When Mg₂NTe in P6₃/mmc, no. 194 is calculated with r2SCAN, the total spin moment is 0.00 μB/formula unit. We ran r²SCANh on chromium(II) fluoride in P2₁/c, no. 14 (remark: in its own antiferromagnetic order) and found that its total magnetic moment per formula unit is 0.00 μB. When Mg₂VO₃ in P3̄m1, no. 164 is calculated with r²SCAN+U, the magnetic moment is 0.00 μB per formula unit. We ran rSCAN on Ba2FeTaO6 in P4/mmm (remark: not the ground state) and found that its total spin moment is 4.78 μB/formula unit.